Computed values

* rhombohedral CaLa2Ir9 [No. 166]: r2SCAN spectral reflectance R(λ) at 450 nm 59 %, spectral reflectance R(λ) at 550 nm 60 %, spectral reflectance R(λ) at 633 nm 64 %, spectral reflectance R(λ) at 650 nm 64 %
* orthorhombic TbPdAs [No. 62]: r2SCAN+SOC (remark: The undoped crystal's own electrons and holes change the coefficient by 10 μV/K or more up to 10¹⁹ per cm³ at 300 K, up to 10²⁰ at 600 K and up to 10²⁰ at 900 K, and the second set's often at heavier doping and lower temperature too. Those values, of which some even have their sign reversed, hang on the overlap, and on giving electrons and holes the same relaxation time. r2SCAN can close a real gap. In the DFT code and without spin-orbit coupling, HSE06 gives these bands no gap) Sc (undoped, 300 K) -73 uV/K, Sc (undoped, 600 K) -70 uV/K, Sc (undoped, 900 K) -75 uV/K
* monoclinic CrPd6Au2 [No. 12]: PBEsol+DMFT (remark: not the ground state) largest long-lived d-shell local moment in the paramagnetic state 4.226 Bohr magnetons, maximum equal-time d-shell moment 4.330 Bohr magnetons, QP mass enhancement 1.885
* hexagonal Ti5CuBi3 [No. 193], (0001) slab: r2SCAN work function φ 3.48 eV